Calculated properties

[r²SCAN] CuFe2InSe4 (space group No. 121): VB1–VB2 splitting in the spin channel of the VBM = 0.68 eV
[r²SCAN] Ca3Pd3TlPb2 (space group No. 38): resistivity–mean free path product along the worst axis = 24.5 ×10⁻¹⁶ Ω m²
[HSE06] Tl2GaTiCl6 (space group No. 2): largest absolute integrated magnetization in any Ti atomic sphere = 0.82 μB
[r²SCAN] Dy3Cu4Sn4 (space group No. 71): formation energy from the elements = -0.57 eV/atom
[r²SCAN] Y4NiAg (space group F-43m): elastic shear modulus = 25 GPa, Young's modulus = 65 GPa
[r2SCAN with HSE06 band edges] Ca2Pb (space group No. 62), missing calcium atom, Wyckoff position 4c at (0.16, 0.25, 0.57), growth conditions giving the defect its lowest formation energy (remark: further charges may be stable): defect formation energy at the valence band maximum (q = -2) = 1.04 eV
[r2SCAN + spin-orbit coupling] SnSe3 (space group No. 11), hole transport (remark: The undoped crystal's own electrons and holes change the coefficient by 10 μV/K or more up to 10²⁰ per cm³ at 300 K, up to 10²⁰ at 600 K and up to 10²¹ at 900 K, and the second set's often at heavier doping and lower temperature too. Those values hang on the overlap, and on giving electrons and holes the same relaxation time. r2SCAN can close a real gap. HSE06 gives these bands no gap): thermoelectric power at 600 K and a carrier density of 1e+18 cm⁻³ = 18 μV K⁻¹, thermoelectric power at 600 K and a carrier density of 1e+19 cm⁻³ = 19 μV K⁻¹, thermoelectric power at 600 K and a carrier density of 1e+20 cm⁻³ = 24 μV K⁻¹, thermoelectric power at 600 K and a carrier density of 1e+21 cm⁻³ = 30 μV K⁻¹
[r²SCAN] kesterite Cu2ZnGeSe4, temp. 300 K: heat-carrier mean free path (median) = 170 nm, median group velocity of heat-carrying phonons = 2.4 km/s, median lifetime of heat-carrying phonons = 54 ps
[r2SCAN+U] RbNaNpCl5 (space group No. 15): energy above the convex hull = 71 meV per atom, theoretical density = 3.16 g/cm3
[r²SCAN] (1 0 0) Y2Au2In surface (space group No. 127), Au-terminated, with Y beneath: electron work function = 3.90 eV
[r²SCAN] Sr3LaAl3TaO12 (space group No. 38): 5d-projected electron count per La site in the occupied bands = 1.1, centroid of the occupied La 5d PDOS (EF = 0) = -2.60 eV, 4f-projected electron count per La site in the occupied bands = 0.2, centroid of the occupied La 4f PDOS (EF = 0) = -1.62 eV, 3p-projected electron count per Al site in the occupied bands = 0.7, centroid of the occupied Al 3p PDOS (EF = 0) = -3.73 eV
[PET-OMat-S (machine-learned potential)] L12 PtNi3 (space group Pm-3m), +0.5% biaxial strain in the (001) plane: strain energy = 0.475 meV per atom, direction-averaged in-plane stress σip (positive for tension) = 1.244 GPa
[r2SCAN+rVV10 with HSE06 band edges] TlI (010)/BaAgP (0001) interface: valence-band edge of TlI above that of BaAgP = -2.18 eV
[r²SCAN] FeNiB (space group No. 62): magnetic moment = 0.93 μB per atom
[HSE06] CsNbN2 (space group No. 227): computed electronic band gap = 2.57 eV
[HSE06 + spin-orbit coupling] junction between GaAsP (P content 93.75%) and GaAsP (P content 18.75%), coherently strained to (001)-oriented GaP: conduction-band edge of GaAs0.8125P0.1875 above that of GaAs0.0625P0.9375 = -0.007 eV, valence-band edge of GaAs0.0625P0.9375 above that of GaAs0.8125P0.1875 = -0.549 eV, computed band gap Eg of GaAs0.0625P0.9375 = 2.154 eV, computed band gap Eg of GaAs0.8125P0.1875 = 1.597 eV